formula, space group, system, method, frequency of the lowest Γ-point optical mode (negative values denote imaginary frequencies) [cm⁻¹]
AgIn2PSe2, I-4m2, (001) plane strained biaxially by +0.5%, optPBE-vdW, 26.20
Zr2SiAsTe2, P-4m2, -, r2SCAN+D3(BJ), 67.98
Sc2Ag3, I4/mmm, at 2.5 GPa, PBEsol, 96.86
MoIr, P4/mmm, -, HSE12s, 143.6